{"compound": "Sc5MgRh6", "space_group": "Immm", "method": "r2SCAN", "energy above the convex hull [meV/atom]": 0.0, "energy of cohesion [eV/atom]": 5.55, "D(EF) [per eV per atom]": 0.26, "bare Sommerfeld coefficient [mJ/(mol K²)]": 7.3, "D_calc [g/cc]": 7.40}